Simulation summary

Cd2HgS2Te [I-4m2, No. 119], (100)-oriented surface, slab thickness = 10.8 Å
functional: vdW-DF3-opt1
remark: doubtful: it includes the strain energy of another functional's geometry
γ_surf: 0.37 J/m2